Calculated properties

DFT-r2SCAN gives Au₅In [No. 155] a formation energy relative to the convex hull of 0.0 meV per atom, a cohesive energy E_c of 3.35 eV per atom, a Fermi-level density of states of 0.29 per eV per atom, a bare linear specific-heat coefficient γ_b of 4.02 mJ/(mol K²), a mass density of 16.85 g/cm^3 and a heat of formation with spin-orbit effects included of -0.094 eV per atom.
r2SCAN+rVV10 predicts that non-crystalline Si₀.₅₉Al₀.₃Zr₀.₁₁O₁.₀₄₄N₀.₅₃₈ (remark: a learned potential made the glass) has a vibrational entropy at 300 K of 1.56 k_B per atom and a phonon zero-point energy of 98.9 meV per atom.
DFT-r2SCAN gives TaV₂Pt [No. 40] a formation energy relative to the convex hull of 7 meV per atom, a cohesive energy E_c of 6.22 eV per atom, a Fermi-level density of states of 0.86 per eV per atom, a bare linear specific-heat coefficient γ_b of 8.08 mJ/(mol K²), a mass density of 13.16 g/cm^3 and a heat of formation with spin-orbit effects included of -0.488 eV per atom.
PBEsol+DMFT predicts that MoVS₂Se₂ [No. 156] (at 4 GPa) has an electronic heat capacity coefficient of 12.954 mJ/(mol K²).
r2SCAN+rVV10, harmonic gives ordered CdTe₀.₇₅Se₀.₂₅ [No. 215] a maximum phonon wavenumber at the r2SCAN level of 182 1/cm, a DFT (r2SCAN) vibrational entropy at T = 298 K of 93.2 J/(mol K), a r2SCAN imaginary soft-mode frequency (most negative value, 0 if none) of 0 1/cm, a square root of the one-axis MSD of tellurium atoms at 0 K calculated with the r²SCAN functional of 0.0428 Å, a r2SCAN Te-projected mean phonon frequency ⟨ω⟩ of 109 1/cm and a r²SCAN average force constant of tellurium of 108 N/m.
PBEsol+DMFT predicts that Fe2Ru9Cu [P4/mmm] (+1.5% biaxial strain in the (001) plane) has an electronic heat capacity coefficient of 52.18 mJ/(mol K²).
DFT-r2SCAN gives BaIn₃Ge₂ [No. 12] a formation energy relative to the convex hull of 118 meV per atom, a cohesive energy E_c of 3.11 eV per atom, a Fermi-level density of states of 0.28 per eV per atom, a bare linear specific-heat coefficient γ_b of 3.96 mJ/(mol K²) and a mass density of 6.30 g/cm^3.
DFT-r2SCAN gives Ag5Ga2Al2 [C2/m] a formation energy relative to the convex hull of 89 meV per atom, a cohesive energy E_c of 2.98 eV per atom, a Fermi-level density of states of 0.28 per eV per atom, a bare linear specific-heat coefficient γ_b of 6.03 mJ/(mol K²) and a mass density of 7.96 g/cm^3.
PBEsol+DMFT gives MoCo₃Ni₄ [No. 139] an electronic heat capacity coefficient of 87.60 mJ/(mol K²).
r2SCAN+U gives La₄Mn₆O₁₉ [No. 197] a formation energy relative to the convex hull of 0.0 meV per atom, a Fermi-level density of states of 0.54 per eV per atom, a bare linear specific-heat coefficient γ_b of 36.5 mJ/(mol K²) and a mass density of 5.83 g/cm^3.
DFT-r2SCAN gives MnSbS₂ [No. 13] a formation energy relative to the convex hull of 139 meV per atom, a cohesive energy E_c of 3.47 eV per atom, a Fermi-level density of states of 0.26 per eV per atom, a bare linear specific-heat coefficient γ_b of 2.44 mJ/(mol K²), a mass density of 4.77 g/cm^3 and a heat of formation with spin-orbit effects included of -0.547 eV per atom.
PBEsol+DMFT predicts that the (110) surface of B2 RhGa [Pm-3m] (6.4 Å film) has an electronic heat capacity coefficient of 2.446 mJ/(mol K²).
r2SCAN+rVV10 predicts that non-crystalline Sb₄₂Te₅₈ (remark: a learned potential made the glass) has a vibrational entropy at 300 K of 6.10 k_B per atom and a phonon zero-point energy of 16.7 meV per atom.
DFT-r2SCAN gives CaSn3 [P4mm] a formation energy relative to the convex hull of 49 meV per atom, a cohesive energy E_c of 3.33 eV per atom, a Fermi-level density of states of 0.22 per eV per atom, a bare linear specific-heat coefficient γ_b of 2.08 mJ/(mol K²), a mass density of 6.11 g/cm^3 and a heat of formation with spin-orbit effects included of -0.360 eV per atom. In the lab, CaSn3 (Pm-3m) shows a density of 5.989 g/cm³ (298 K) and a formation enthalpy of -43 kcal/mol (298 K).
DFT-r2SCAN predicts that ZrCoSi2 [Immm] has a formation energy relative to the convex hull of 34 meV per atom, a cohesive energy E_c of 5.65 eV per atom, a Fermi-level density of states of 0.30 per eV per atom, a bare linear specific-heat coefficient γ_b of 2.84 mJ/(mol K²) and a mass density of 5.89 g/cm^3.
r2SCAN+rVV10 predicts that non-crystalline 72SiO₂-28ZnO (mol%) (remark: a learned potential made the glass) has a vibrational entropy at 300 K of 1.97 k_B per atom and a phonon zero-point energy of 94.7 meV per atom.
DFT-PBEsol predicts that Mg2AlB6 [R-3m] has an orientation-averaged linear thermal expansion coefficient α_L(300 K) of 8.212 10⁻⁶/K, a thermodynamic Grüneisen parameter γ_th at 300 K of 1.388, an isobaric heat capacity C_p at T = 300 K of 143.46 J/(mol K) and a S(298.15 K) of 99.81 J/(mol K).
DFT-r2SCAN gives Sr₂PtCu₃ [No. 25] a formation energy relative to the convex hull of 60 meV per atom, a cohesive energy E_c of 3.80 eV per atom, a Fermi-level density of states of 0.35 per eV per atom, a bare linear specific-heat coefficient γ_b of 4.98 mJ/(mol K²), a mass density of 7.00 g/cm^3 and a heat of formation with spin-orbit effects included of -0.286 eV per atom.
DFT-r2SCAN predicts that Sc₃IrSi₃ [No. 62] has a formation energy relative to the convex hull of 0.0 meV per atom, a cohesive energy E_c of 5.78 eV per atom, a Fermi-level density of states of 0.48 per eV per atom, a bare linear specific-heat coefficient γ_b of 7.91 mJ/(mol K²), a mass density of 5.73 g/cm^3 and a heat of formation with spin-orbit effects included of -1.037 eV per atom.
PBEsol+DMFT gives the (110) surface of Co2AlSi [Fm-3m] (3.9 Å film) an electronic heat capacity coefficient of 11.716 mJ/(mol K²).
DFT-r2SCAN gives CaScTaIr₂ [No. 119] a formation energy relative to the convex hull of 67 meV per atom, a cohesive energy E_c of 6.35 eV per atom, a Fermi-level density of states of 0.69 per eV per atom, a bare linear specific-heat coefficient γ_b of 8.20 mJ/(mol K²), a mass density of 10.33 g/cm^3 and a heat of formation with spin-orbit effects included of -0.689 eV per atom.
r2SCAN+rVV10 gives K4TlCe3Se8 [R-3m] a formation energy relative to the convex hull of 28 meV per atom, a cohesive energy E_c of 4.24 eV per atom, a Fermi-level density of states of 1.01 per eV per atom, a bare linear specific-heat coefficient γ_b of 38.2 mJ/(mol K²), a mass density of 4.80 g/cm^3 and a heat of formation with spin-orbit effects included of -1.689 eV per atom.
DFT-r2SCAN gives Eu(OH)Br [No. 12] a S_vib(50 K) of 21.6 J/(mol K), a S_vib(100 K) of 50.4 J/(mol K), a S_vib(200 K) of 92.8 J/(mol K), a S_vib(298 K) of 122.8 J/(mol K), a S_vib(600 K) of 181.6 J/(mol K) and a S_vib(1000 K) of 227.2 J/(mol K).
r2SCAN+rVV10, harmonic, at constant volume predicts that B1 HfN has a r²SCAN-calculated harmonic lattice heat capacity C_v at 298 K of 39.6 J/(mol K). As measured, it has a heat capacity of 40.4 J/(mol K).
PBEsol+DMFT gives MAX-phase Nb₂GeC an electronic heat capacity coefficient of 3.744 mJ/(mol K²).
a learned potential, harmonic, on a structure that the potential relaxed and DFT didn't predicts that Ag16In15SbSe16S16 [C2] (element: Sb) has an upper-to-lower edge frequency ratio of the lowest phonon band gap (machine-learning potential, 1 if no gap) of 1.04, an E_ZP (ML potential) of 28.2 meV per atom, a vibrational entropy at 298 K by a learned potential of 2605 J/(mol K) and an average vibrational frequency of Sb from a machine-learning potential of 106 1/cm.
PBEsol+DMFT predicts that Co₄Ni₃Cu [No. 10] (lattice fixed to that of Co₄Ni₃Ag) has an electronic heat capacity coefficient of 197.12 mJ/(mol K²).
DFT-r2SCAN gives ordered Mg₀.₉₃₇₅Zn₀.₀₆₂₅O [No. 123] a S_vib(50 K) of 0.4 J/(mol K), a S_vib(100 K) of 3.0 J/(mol K), a S_vib(200 K) of 15.0 J/(mol K), a S_vib(298 K) of 28.0 J/(mol K), a S_vib(600 K) of 57.6 J/(mol K) and a S_vib(1000 K) of 81.8 J/(mol K).
DFT-r2SCAN gives ZrTi₅Ru₆ [No. 71] a formation energy relative to the convex hull of 27 meV per atom, a cohesive energy E_c of 6.37 eV per atom, a Fermi-level density of states of 0.21 per eV per atom, a bare linear specific-heat coefficient γ_b of 5.9 mJ/(mol K²) and a mass density of 8.69 g/cm^3.
DFT-r2SCAN gives LaAgSn₂ [No. 63] a formation energy relative to the convex hull of 51 meV per atom, a cohesive energy E_c of 3.86 eV per atom, a Fermi-level density of states of 0.33 per eV per atom, a bare linear specific-heat coefficient γ_b of 3.16 mJ/(mol K²), a mass density of 7.52 g/cm^3 and a heat of formation with spin-orbit effects included of -0.534 eV per atom.
DFT-r2SCAN gives Sc3Ir2Ga [P4/mmm] a formation energy relative to the convex hull of 6 meV per atom, a cohesive energy E_c of 5.83 eV per atom, a Fermi-level density of states of 0.39 per eV per atom, a bare linear specific-heat coefficient γ_b of 5.52 mJ/(mol K²), a mass density of 9.46 g/cm^3 and a heat of formation with spin-orbit effects included of -0.956 eV per atom.
PBEsol+DMFT predicts that Sr₂TaTiNi₂As₄ [No. 21] has an electronic heat capacity coefficient of 16.52 mJ/(mol K²).